{"compound": "Ga2Ge", "space_group": "P4/mmm, tetragonal", "method": "DFT-r2SCAN", "magnetic moment [Bohr magnetons per atom]": 0.00}
{"compound": "In2Ta2NbSe6", "space_group": "R32, rhombohedral", "method": "DFT-r2SCAN", "shear modulus G [GPa]": 23.5, "elastic modulus [GPa]": 54.9, "Poisson's ratio": 0.17, "crystallographic density Dx [g/cm³]": 7.08, "modulus of hydrostatic compression [GPa]": 16.5, "universal elastic anisotropy (AU)": 4.5}
{"compound": "Pd4Al7Co", "space_group": "Amm2", "system": "middle pair", "method": "DFT-HSE06", "D(E) averaged from about 0.4 eV below to about 0.4 eV above EF [states/eV per atom]": 0.343, "spin polarisation near the Fermi level [%]": -4.79, "M_tot per cell [μ_B]": 3.878, "maximum local spin moment [μ_B]": 2.061}
{"compound": "Ag4TeF10", "space_group": "I4/m", "method": "DFT-r2SCAN", "Ag spin moment magnitude (with SOC) [μ_B]": 0.32, "total ms (with SOC) [μB per formula unit]": 1.94}